TeSe (P1, triclinic); Boltzmann equation in r2SCAN+rVV10; relative coherence contribution to the lattice thermal conductivity at 300 K (BTE, r2SCAN) 4.50 %; κ<sub>L</sub> anisotropy (max/min) at 300 K from the r²SCAN phonon BTE 2.73; minimum over directions of the lattice thermal conductivity κ<sub>l</sub> at 300 K from r2SCAN Boltzmann transport 0.93 W/(m K); average phonon broadening relative to mode frequency at 300 K from the BTE with the r2SCAN functional 2.43 %; direction-averaged lattice thermal conductivity κ<sub>L</sub> at 300 K from dispersion-corrected r2SCAN 1.59 W/(m K)
BaCaSn<sub>2</sub>Te<sub>2</sub>O<sub>12</sub> (P2<sub>1</sub>, monoclinic); Boltzmann equation in r2SCAN; relative coherence contribution to the lattice thermal conductivity at 300 K (BTE, r2SCAN) 9.63 %; κ<sub>L</sub>,max/κ<sub>L</sub>,min (r2SCAN, 300 K) 1.6; lattice thermal conductivity along the least conductive direction at 300 K (r2SCAN) 3.51 W/(m K); mean fractional phonon linewidth ⟨Γ/ω⟩ at T = 300 K from r²SCAN 1.5 %; isotropic average of the lattice thermal conductivity tensor at 300 K (Boltzmann transport, r2SCAN meta-GGA) 4.53 W/(m K)